Simulation summary

BaSrC3 (Cm), temperature: 300, carriers: electrons, doping: 19 | r2SCAN | μ_e (AMSET, 300 K, second-best axis) 27 cm2/V·s | ratio of POP to total scattering rate for electrons in the pristine crystal at T = 300 K 91 % | 1/τ_POP (electrons, pure crystal, 300 K) 78.0 per ps | electron mobility at n = 10¹⁹ cm⁻³ and 300 K (AMSET) 32 cm2/V·s | σ (AMSET, n_e = 10¹⁹ cm⁻³, T = 300 K) 52 S/cm | peak n-type thermoelectric power factor S²σ at 300 K along the most favorable axis, from AMSET 11.0 μW/(cm K²)
ordered In0.75Ga0.25N (Cm) | r2SCAN | In-projected ⟨ω_ph⟩ 163 cm-1 | Ga-projected ⟨ω_ph⟩ 212 cm-1 | N-projected ⟨ω_ph⟩ 526 cm-1
Y4TaN5 (I4) | r2SCAN | formation enthalpy -1.78 eV/atom
Zr6AlSi (P-6m2) | PET-OMAD-S (machine-learned potential) | G_Hill 25.43 GPa | VRH Young's modulus 70.68 GPa | elastic stiffness c11 133.4 GPa | elastic stiffness c12 116.4 GPa | elastic stiffness c13 69.72 GPa | elastic stiffness c33 183.1 GPa